r2SCAN+U+rVV10 run on ScCrI6 (space group P-31m) finished: volume of the unit cell (8 atoms) = 298.7 Å³
LDA run on Sn4C3Ge (space group P-4m2) finished: unit cell volume = 141.8 Å³, number of atoms in the cell = 8
PBEsol run on LiVF6 (space group C2/m) finished: conventional cell volume = 215.7 Å³, number of atoms in the cell = 16
HSEsol run on ZnBe2O3 (space group Cmc21) finished: unit cell volume (Z = 4) = 192.5 Å³
PBE run on TiCu3 (space group Pmmn) finished: cell volume V (8 atoms) = 104.2 Å³
r2SCAN run on Mg2Ni5P3 (space group Cmc21) finished: unit cell volume (Z = 4) = 500.8 Å³, volume per atom = 12.52 Å³
PBEsol run on rock salt gallium nitride finished: volume of the conventional unit cell = 75.29 Å³, number of formula units Z = 4
PBEsol run on SrCaFeN2 (space group C2/m) (remark: not the ground state) finished: conventional cell volume (20 atoms) = 331.3 Å³, volume per atom = 16.57 Å³
r2SCAN run on La2Cd2Zn15 (space group R-3m) finished: conventional cell volume (hexagonal axes, 57 atoms) = 967.9 Å³, volume per atom = 16.98 Å³
r2SCAN+rVV10 run on Rb3CeY3Se8 (space group R-3m) finished: cell volume V (hexagonal axes) = 1446 Å³, number of atoms in the cell = 45, volume per atom = 32.14 Å³
PBE run on PbSn3O8 (space group Cmmm) finished: cell volume V (24 atoms) = 314.3 Å³
PET-MAD-S 1.6 (machine-learned potential) run on BaLaCuS2Se (space group Cmcm) finished: unit cell volume = 641.3 Å³, number of atoms in the cell = 24
BLYP run on hcp silver (space group P63/mmc) finished: unit-cell volume (2 atoms) = 38.92 Å³
r2SCAN run on Sr3Pt (space group P6322) finished: unit cell volume = 339.9 Å³, number of atoms in the cell = 8
MACE-MPA-0+D3(BJ) (machine-learned potential) run on keatite (silica) (remark: doubtful: it relaxed to a cell whose proportions differ from the given one's by over 8%) finished: cell volume (36 atoms) = 485.0 Å³
PET-OMat-S (machine-learned potential) run on ordered HgS0.75Se0.25 (space group Pmn21) finished: unit-cell volume = 446.9 Å³, number of atoms in the cell = 16
PBE+D3(BJ) run on BiSbS3 (space group R3m) finished: volume of the unit cell (hexagonal axes) = 367.8 Å³, number of atoms in the cell = 15, volume per atom = 24.52 Å³
PET-OMat-S (machine-learned potential) run on magnesium antimonide (space group Pn-3m) finished: cell volume V = 298.0 Å³, number of formula units Z = 2, volume per atom = 29.80 Å³
r2SCAN+SOC run on In2Ga3BP6 (space group Pmm2) finished: conventional cell volume = 244.4 Å³, number of formula units Z = 1
r2SCAN run on BaPbGe2O6 (space group Fm-3m) finished: cell volume V (40 atoms) = 466.7 Å³
PBE+D3 run on lanthanum aluminate (space group I4/mcm) finished: unit-cell volume (20 atoms) = 220.0 Å³
PBEsol run on ordered Hf0.75Zr0.25O2 (space group Pmm2) finished: unit cell volume (12 atoms) = 130.4 Å³, volume per atom = 10.87 Å³
PBEsol run on Pb2SnSeTe2 (space group Immm) finished: unit-cell volume (Z = 2) = 373.1 Å³
PBEsol run on ScHfNb4 (space group P-3m1) finished: volume of the conventional unit cell = 112.4 Å³, number of formula units Z = 1